Calculated properties

NaY(CO3)2 (space group C2/c) by DFT (r2SCAN) -> nearest neighbours (C–O) 1.27 Å, nearest neighbours (Y–O) 2.24 Å, nearest neighbours (Na–O) 2.43 Å